{"compound": "InAl3P4", "space_group": "P-43m", "method": "r2SCAN shifted to the HSE06 gap", "direct optical absorption coefficient α at λ = 589 nm [per μm]": 0.00, "η_max of an ideal 0.5 μm thick solar cell (direct transitions only) [%]": 9.2}
{"compound": "cubic LaN", "space_group": "No. 216", "method": "r2SCAN shifted to the HSE06 gap", "direct optical absorption coefficient α at λ = 589 nm [per μm]": 0.00, "η_max of an ideal 0.5 μm thick solar cell (direct transitions only) [%]": 1.8}